Simulation summary

Crystal & Functional & Remark & Result \\
\hline
InGaP (In fraction 0.6875)/AlAsSb (Sb fraction 0.3125) interface, (001) orientation, at the in-plane lattice constant of AlAs$_{0.6875}$Sb$_{0.3125}$ & HSE06 + spin-orbit coupling & - & electron barrier from the first layer into the second 0.409 eV; hole barrier from the first layer into the second -0.284 eV; theoretical first layer's gap 1.474 eV; theoretical second layer's gap 1.599 eV \\
AlGaAs (Al fraction 0.25)/InGaAs (In fraction 0.125) interface, (001) orientation, at the in-plane lattice constant of GaAs & HSE06 + spin-orbit coupling & - & electron barrier from the first layer into the second -0.330 eV; hole barrier from the first layer into the second -0.204 eV; theoretical first layer's gap 1.62 eV; theoretical second layer's gap 1.09 eV \\
AlGaN (Al fraction 0.4375)/aluminum nitride interface, (0001) orientation, at the in-plane lattice constant of Al$_{0.4375}$Ga$_{0.5625}$N & HSE06 + spin-orbit coupling & - & electron barrier from the first layer into the second 0.866 eV; theoretical first layer's gap 4.18 eV; theoretical second layer's gap 5.32 eV \\
Zn$_{0.375}$Cd$_{0.625}$Se$_{0.875}$Te$_{0.125}$/Zn$_{0.1875}$Cd$_{0.5}$Mg$_{0.3125}$S$_{0.875}$Se$_{0.125}$ interface, (001) orientation, at the in-plane lattice constant of InP & HSE06 + spin-orbit coupling & - & electron barrier from the first layer into the second 0.293 eV; hole barrier from the first layer into the second 0.935 eV; theoretical first layer's gap 1.39 eV; theoretical second layer's gap 2.62 eV \\
Ba$_{0.5}$Pb$_{0.5}$Zr$_{0.25}$Ti$_{0.75}$O$_{3}$/sodium tantalate interface, (001) orientation, at the in-plane lattice constant of KTaO$_{3}$ & a dielectric-dependent hybrid + spin-orbit coupling & this method failed a lab check: barrier for electrons & electron barrier from the first layer into the second 0.574 eV \\
SrSnO3/Ba0.5Ca0.5Sn0.25Ti0.75O3 on KTaO3(001) & a dielectric-dependent hybrid + spin-orbit coupling & this method failed a lab check: barrier for electrons & electron barrier from the first layer into the second -0.296 eV \\
β-Al1.5Ga0.5O3/β-AlIn0.25Ga0.75O3 on β-AlGaO3(−201) & a dielectric-dependent hybrid + spin-orbit coupling & - & electron barrier from the first layer into the second -0.663 eV; theoretical first layer's gap 6.933 eV; theoretical second layer's gap 5.849 eV \\
In0.875Al0.125As/In0.9375Ga0.0625P on In0.9375Ga0.0625P(001) & HSE06 + spin-orbit coupling & - & electron barrier from the first layer into the second 0.295 eV; hole barrier from the first layer into the second 0.511 eV; theoretical first layer's gap 0.606 eV; theoretical second layer's gap 1.412 eV \\